{"compound": "XeF3(10-1)/Ag2O3(110) interface", "method": "r2SCAN+rVV10", "work of separation [J/m²]": 0.39, "minimum distance across the interface d_min [Å]": 2.23, "interface dipole (ID) [eV]": 0.87}
{"compound": "Fe3MnTe4", "space_group": "Cm", "system": "at 300 K", "method": "r2SCAN", "frequency at 50% cumulative lattice thermal conductivity [cm-1]": 27, "frequency at 90% cumulative lattice thermal conductivity [cm-1]": 48}